DFT results

Formula	Theory	Remark	Result
InAs/In0.5625Al0.4375As0.5625Sb0.4375 on GaSb(001)	HSE06 + SOC	-	band offset CBM(In0.5625Al0.4375As0.5625Sb0.4375) − CBM(InAs) 0.757 eV; band offset VBM(InAs) − VBM(In0.5625Al0.4375As0.5625Sb0.4375) -0.123 eV; computed band gap of InAs 0.263 eV; computed band gap of In0.5625Al0.4375As0.5625Sb0.4375 0.896 eV
interface of strontium stannate with potassium tantalate (substrate: BaTiO3(001))	a dielectric-dependent hybrid + SOC	this method failed a lab check: barrier for electrons	band offset CBM(KTaO3) − CBM(SrSnO3) -0.310 eV
interface of AlGaN (81.25% Al) with AlGaN (25% Al) (substrate: AlN(0001))	HSE06 + SOC	-	band offset CBM(Al0.25Ga0.75N) − CBM(Al0.8125Ga0.1875N) -0.767 eV; computed band gap of Al0.8125Ga0.1875N 5.180 eV; computed band gap of Al0.25Ga0.75N 3.856 eV
interface of GeSn (12.5% Sn) with Si0.59375Ge0.3125Sn0.09375 (substrate: Ge0.9Sn0.1(001))	HSE06 + SOC	-	band offset CBM(Si0.59375Ge0.3125Sn0.09375) − CBM(Ge0.875Sn0.125) -0.140 eV; band offset VBM(Ge0.875Sn0.125) − VBM(Si0.59375Ge0.3125Sn0.09375) 0.365 eV; computed band gap of Ge0.875Sn0.125 0.280 eV; computed band gap of Si0.59375Ge0.3125Sn0.09375 0.505 eV
interface of InGaP (50% In) with AlAsP (18.75% P) (substrate: GaAs(001))	HSE06 + SOC	-	band offset CBM(AlAs0.8125P0.1875) − CBM(In0.5Ga0.5P) -0.133 eV; band offset VBM(In0.5Ga0.5P) − VBM(AlAs0.8125P0.1875) 0.153 eV; computed band gap of In0.5Ga0.5P 1.940 eV; computed band gap of AlAs0.8125P0.1875 1.959 eV
ZnS0.75Se0.25/ZnS on ZnS(001)	HSE06 + SOC	-	band offset CBM(ZnS) − CBM(ZnS0.75Se0.25) 0.063 eV; band offset VBM(ZnS0.75Se0.25) − VBM(ZnS) 0.313 eV; computed band gap of ZnS0.75Se0.25 3.012 eV; computed band gap of ZnS 3.388 eV
Hg0.1875Zn0.8125Te/ZnTe on ZnTe(001)	HSE06 + SOC	-	band offset CBM(ZnTe) − CBM(Hg0.1875Zn0.8125Te) 0.404 eV; band offset VBM(Hg0.1875Zn0.8125Te) − VBM(ZnTe) 0.139 eV; computed band gap of Hg0.1875Zn0.8125Te 1.446 eV; computed band gap of ZnTe 1.989 eV
interface of SiGe (25% Ge) with SiGe (3.125% Ge) (substrate: Si0.75Ge0.25(110))	HSE06 + SOC	-	band offset CBM(Si0.96875Ge0.03125) − CBM(Si0.75Ge0.25) -0.118 eV; band offset VBM(Si0.75Ge0.25) − VBM(Si0.96875Ge0.03125) 0.138 eV; computed band gap of Si0.75Ge0.25 1.035 eV; computed band gap of Si0.96875Ge0.03125 1.056 eV
interface of calcium stannate with potassium niobate (substrate: CaSnO3(001))	a dielectric-dependent hybrid + SOC	this method failed a lab check: barrier for electrons	band offset CBM(KNbO3) − CBM(CaSnO3) -1.28 eV
interface of sodium tantalate with sodium niobate (substrate: LaAlO3(001))	a dielectric-dependent hybrid + SOC	this method failed a lab check: barrier for electrons	band offset CBM(NaNbO3) − CBM(NaTaO3) -0.745 eV
In0.3125Al0.3125Ga0.375Sb/InAs0.1875Sb0.8125 on In0.3125Ga0.6875Sb(001)	HSE06 + SOC	a layer has next to no gap	band offset CBM(InAs0.1875Sb0.8125) − CBM(In0.3125Al0.3125Ga0.375Sb) -0.570 eV; band offset VBM(In0.3125Al0.3125Ga0.375Sb) − VBM(InAs0.1875Sb0.8125) -0.166 eV; computed band gap of In0.3125Al0.3125Ga0.375Sb 0.750 eV; computed band gap of InAs0.1875Sb0.8125 0.015 eV
interface of germanium with GaAs0.125P0.5625Sb0.3125 (substrate: GaAs(110))	HSE06 + SOC	this method failed a lab check: barrier for electrons	band offset CBM(GaAs0.125P0.5625Sb0.3125) − CBM(Ge) 0.331 eV